DFT results

According to r2SCAN+rVV10, InLiP₂Se₆ in P3̄1c has a magnetic moment per formula unit of 0.00 μB. According to r2SCAN, ZnPuAsO in R3̄m has a magnetic moment per formula unit of 5.0 μB. According to r2SCAN+U, Ti₄Ca₄O₁₁ in P1 has a magnetic moment per formula unit of 0.00 μB. According to revTPSS, PtAg7 in Fm-3m has a magnetic moment per formula unit of 0.00 μB. At the r2SCAN level, Cs₂₀P₆TeCl₁₄ in P3̄ shows a magnetic moment per formula unit of 0.00 μB. At the r2SCAN level, MnCoPtAl in F-43m shows a magnetic moment per formula unit of 5.02 μB. According to r2SCAN, AlGaZnZr in I4/mmm has a magnetic moment per formula unit of 0.00 μB. At the optB88-vdW level, PbFe₃Te₂ in P6₃/mmc (remark: another spin order may be lower) shows a magnetic moment per formula unit of 6.84 μB. At the rev-vdW-DF2 level, HfCl₂F₂ in P2/c shows a magnetic moment per formula unit of 0.00 μB. According to PBE, Tm₂BaO₄ in Fd3̄m (remark: 4f moments left out) has a magnetic moment per formula unit of 0.00 μB. At the HSE06 level, Pb₂TlCs₄SbF₁₂ in R3̄ shows a magnetic moment per formula unit of 0.00 μB. According to r2SCAN, Ti2MoCu in P4/nmm (remark: the magnetic order is undecided) has a magnetic moment per formula unit of 0.42 μB. At the r2SCAN+rVV10 level, PbAgSF in P4/nmm shows a magnetic moment per formula unit of 0.00 μB. At the r2SCAN+rVV10 level, KSn4P3 in R-3m shows a magnetic moment per formula unit of 0.00 μB. At the r2SCAN level, Pt5Cu2 in C2/c shows a magnetic moment per formula unit of 0.00 μB. According to r2SCAN+rVV10, B₂₄C₃O₂ in Cm has a magnetic moment per formula unit of 0.00 μB.